Formula, Space group, Theory, Remark, Result
ZrNi2Al5, I4/mmm, r2SCAN, -, unit cell volume (16 atoms) 231.4 Å³
monoclinic F2 O3 W1 Zn1, C2/m, r2SCANh, -, unit cell volume 375.5 Å³; number of formula units Z 4; volume per atom 13.41 Å³
trigonal As1 Ga2 P1, P3m1, PET-MAD-S 1.6 (machine-learned potential), -, unit cell volume 86.02 Å³; number of formula units Z 1
hexagonal N6 Nb1 Ta4 V1, P-6, HSE06, -, unit cell volume 130.9 Å³; number of formula units Z 1
PbSrSbBr, R3m, rev-vdW-DF2, -, unit cell volume (hexagonal axes) 427.5 Å³; number of formula units Z 3; volume per atom 35.62 Å³
K2Sc6Te9, P-3m1, r2SCAN+rVV10, -, unit cell volume (68 atoms) 2053 Å³; volume per atom 30.19 Å³
rhombohedral Al3 In1 Sb4, R3m, PBE, -, unit cell volume (hexagonal axes) 764.9 Å³; number of formula units Z 3
orthorhombic As2 Ge1 Mg1, Pna2_1, PET-OMat-S (machine-learned potential), -, unit cell volume (Z = 4) 410.4 Å³; volume per atom 25.65 Å³
monoclinic O3 Pd1 Se1, P2_1/m, rev-vdW-DF2, -, unit cell volume (10 atoms) 150.8 Å³; volume per atom 15.08 Å³
Nb3VAu3, P-6m2, PET-OMat-S (machine-learned potential), not the ground state, unit cell volume (Z = 1) 125.4 Å³
trigonal Hg1 S1 Te3 Zn3, P3m1, PBEsol+U, -, unit cell volume 215.7 Å³; number of atoms in the cell 8; volume per atom 26.96 Å³
bulk Janus 3R-MoSSe, -, PET-MAD-S 1.6+D3(BJ) (machine-learned potential), -, unit cell volume (hexagonal axes) 172.2 Å³; number of formula units Z 3; volume per atom 19.13 Å³